Q: What does rev-vdW-DF2 give for the (10-10) face of delta′-niobium mononitride (10.3 Å slab)?
A: The work function is 3.96 eV.
Experimentally, NbN (phase not stated) has a work function of 3.92 eV.

Q: What does DFT-LDA give for the (101) face of white tin (tin) (22.7 Å slab)?
A: The work function is 4.37 eV.
Experiment gives Sn (A5, I41/amd) a work function of 4.31 eV (photoelectric).

Q: What does GGA-PBE give for the (110) face of L21 ScPd2Ga?
A: The work function is 4.01 eV.

Q: What does DFT-LDA give for the (101) surface of Ta2Co (I4/mcm) (9.5 Å film)?
A: The work function is 4.13 eV.

Task: estimate the r²SCAN result for the (110) face of B2 ScPt.
Answer: work function 3.65 eV

Task: estimate the r2SCAN+rVV10 result for the (001) face of Pt11Bi (C2/m).
Answer: work function 4.37 eV

Task: estimate the DFT-LDA result for the (110) surface of CuAl4 (Immm) (9.0 Å film).
Answer: work function 4.07 eV

Task: estimate the GGA-PBE result for the (100) face of MnP-type platinum monogermanide (Pnma) (5.7 Å slab).
Answer: work function 4.99 eV

Q: What does GGA-PBEsol give for the (0001) face of WSn2 (P6222) (7.5 Å slab)?
A: The work function is 4.39 eV.

Task: estimate the GGA-PBE result for the (001) face of rutile-type tungsten dioxide (4.1 Å slab).
Answer: work function 3.27 eV
As measured, WO2 (P21/c) has a work function of 4.95 eV.

Task: estimate the r²SCAN result for the (010) face of CrB-type ThRh.
Answer: work function 3.89 eV

Q: What does GGA-PBE give for the (10-10) face of NiFe (R-3m) (3.6 Å slab)?
A: The work function is 4.52 eV.